crystal, symmetry, method, remark, result
orthorhombic vanadyl molybdate, Amm2, GGA-PBE, another spin order may be lower, magnetic moment 0.63 μB/formula unit
cubic Mn3Sn, Pm-3m, r²SCAN, -, net magnetic moment 4.26 μB/formula unit